Within r²SCAN, LaPd2PtSi (P4mm) is found to have a La-5d N(E_F) per eV per La atom of 0.60, a La-4f N(E_F) per eV per La atom of 0.088, a Pd-4d N(E_F) per eV per Pd atom of 0.31, a Pt-5d N(E_F) per eV per Pt atom of 0.23 and a Si-3p N(E_F) per eV per Si atom of 0.53. Within r²SCAN, Sc6Rh2Ga (Immm) is found to have a Sc-3d N(E_F) per eV per Sc atom of 1.03, a Rh-4d N(E_F) per eV per Rh atom of 0.18, a Ga-4s N(E_F) per eV per Ga atom of 0.025 and a Ga-4p N(E_F) per eV per Ga atom of 0.33. triclinic Ni2Rh3Pt8 (P-1, triclinic) was studied in r²SCAN, where its Ni-3d N(E_F) per eV per Ni atom equals 1.18, its Rh-4d N(E_F) per eV per Rh atom equals 1.52 and its Pt-5d N(E_F) per eV per Pt atom equals 1.03. Within r²SCAN, monoclinic VAu8Al2 (Cm, monoclinic) is found to have a V-3d N(E_F) per eV per V atom of 1.04, an Au-5d N(E_F) per eV per Au atom of 0.076 and an Al-3p N(E_F) per eV per Al atom of 0.33. Within r²SCAN, monoclinic Y3Cu2Ge4 (C2/m, monoclinic) is found to have an Y-4d N(E_F) per eV per Y atom of 0.78, a Cu-3d N(E_F) per eV per Cu atom of 0.080, a Ge-4s N(E_F) per eV per Ge atom of 0.019 and a Ge-4p N(E_F) per eV per Ge atom of 0.14. Within r²SCAN, orthorhombic Mg3RhIn2 (Cmmm, orthorhombic) is found to have a Rh-4d N(E_F) per eV per Rh atom of 0.52, an In-5s N(E_F) per eV per In atom of 0.095 and an In-5p N(E_F) per eV per In atom of 0.45. Within r²SCAN, monoclinic Y2Co2Ga3 (C2/m, monoclinic) is found to have an Y-4d N(E_F) per eV per Y atom of 0.65, a Co-3d N(E_F) per eV per Co atom of 0.78, a Ga-4s N(E_F) per eV per Ga atom of 0.033 and a Ga-4p N(E_F) per eV per Ga atom of 0.30. Within r²SCAN, La2Au4GaAl3 (P-4m2) is found to have a La-5d N(E_F) per eV per La atom of 1.04, a La-4f N(E_F) per eV per La atom of 0.097, an Au-5d N(E_F) per eV per Au atom of 0.11, a Ga-4s N(E_F) per eV per Ga atom of 0.028, a Ga-4p N(E_F) per eV per Ga atom of 0.35 and an Al-3p N(E_F) per eV per Al atom of 0.52. V4C2P (Cmcm) was studied in r²SCAN, where its V-3d N(E_F) per eV per V atom equals 0.98, its C-2p N(E_F) per eV per C atom equals 0.079 and its P-3p N(E_F) per eV per P atom equals 0.086. trigonal Sr3Mn2IrO9 (P-3m1, trigonal) was studied in r²SCAN+U, where its Sr-4d N(E_F) per eV per Sr atom equals 0.051, its Mn-3d N(E_F) per eV per Mn atom equals 0.31, its Ir-5d N(E_F) per eV per Ir atom equals 1.68 and its O-2p N(E_F) per eV per O atom equals 0.18. cubic CaPdAu4 (F-43m, cubic) was studied in r²SCAN, where its Ca-3d N(E_F) per eV per Ca atom equals 0.15, its Pd-4d N(E_F) per eV per Pd atom equals 0.17 and its Au-5d N(E_F) per eV per Au atom equals 0.056. Within r²SCAN, Ta5Mn (C2/m) is found to have a Ta-5d N(E_F) per eV per Ta atom of 0.80 and a Mn-3d N(E_F) per eV per Mn atom of 0.66. Within r²SCAN+rVV10, monoclinic BaPdZrSe3 (P21/m, monoclinic) is found to have a Ba-5d N(E_F) per eV per Ba atom of 0.026, a Pd-4d N(E_F) per eV per Pd atom of 0.10, a Zr-4d N(E_F) per eV per Zr atom of 0.066 and a Se-4p N(E_F) per eV per Se atom of 0.043. PaTcIn (C2/m) was studied in r²SCAN, where its Pa-6d N(E_F) per eV per Pa atom equals 0.32, its Pa-5f N(E_F) per eV per Pa atom equals 0.67, its Tc-4d N(E_F) per eV per Tc atom equals 0.36, its In-5s N(E_F) per eV per In atom equals 0.046 and its In-5p N(E_F) per eV per In atom equals 0.18. Within r²SCAN, NiAs-type CoSe (P63/mmc) is found to have a Co-3d N(E_F) per eV per Co atom of 0.61 and a Se-4p N(E_F) per eV per Se atom of 0.35. rhombohedral Ni3Ge2S2 (R-3m, rhombohedral) was studied in r²SCAN, where its Ni-3d N(E_F) per eV per Ni atom equals 0.81, its Ge-4s N(E_F) per eV per Ge atom equals 0.16, its Ge-4p N(E_F) per eV per Ge atom equals 0.18 and its S-3p N(E_F) per eV per S atom equals 0.39. Within r²SCAN, tetragonal Sc2CoCu (P4/mmm, tetragonal) is found to have a Sc-3d N(E_F) per eV per Sc atom of 0.66, a Co-3d N(E_F) per eV per Co atom of 0.34 and a Cu-3d N(E_F) per eV per Cu atom of 0.15. cubic PrCd11 (Pm-3m, cubic) was studied in r²SCAN, where its Pr-5d N(E_F) per eV per Pr atom equals 0.86 and its Cd-4d N(E_F) per eV per Cd atom equals 0.004. Within r²SCAN, Y3Si4 (Cmcm) is found to have an Y-4d N(E_F) per eV per Y atom of 0.40 and a Si-3p N(E_F) per eV per Si atom of 0.15. Within r²SCAN, LaPtSn2 (Cmcm) is found to have a La-5d N(E_F) per eV per La atom of 0.55, a La-4f N(E_F) per eV per La atom of 0.097, a Pt-5d N(E_F) per eV per Pt atom of 0.18, a Sn-5s N(E_F) per eV per Sn atom of 0.038 and a Sn-5p N(E_F) per eV per Sn atom of 0.26. rhombohedral MgScSe2 (R-3m, rhombohedral) was studied in r²SCAN, where its Sc-3d N(E_F) per eV per Sc atom equals 1.70 and its Se-4p N(E_F) per eV per Se atom equals 0.051. Within r²SCAN, rhombohedral ScPd3Ga3 (R-3, rhombohedral) is found to have a Sc-3d N(E_F) per eV per Sc atom of 0.48, a Pd-4d N(E_F) per eV per Pd atom of 0.14, a Ga-4s N(E_F) per eV per Ga atom of 0.035 and a Ga-4p N(E_F) per eV per Ga atom of 0.25. tetragonal La2AgZn4In3 (P-4m2, tetragonal) was studied in r²SCAN, where its La-5d N(E_F) per eV per La atom equals 0.83, its La-4f N(E_F) per eV per La atom equals 0.085, its Ag-4d N(E_F) per eV per Ag atom equals 0.051, its Zn-3d N(E_F) per eV per Zn atom equals 0.009, its In-5s N(E_F) per eV per In atom equals 0.024 and its In-5p N(E_F) per eV per In atom equals 0.34. Y3Pt3Al (Cmcm) was studied in r²SCAN, where its Y-4d N(E_F) per eV per Y atom equals 0.61, its Pt-5d N(E_F) per eV per Pt atom equals 0.13 and its Al-3p N(E_F) per eV per Al atom equals 0.56.